Calculated properties

r2SCAN+D3(BJ) run on RuEuAs (No. 129) (remark: another spin order may be lower) finished: total magnetic moment = 7.54 μB/formula unit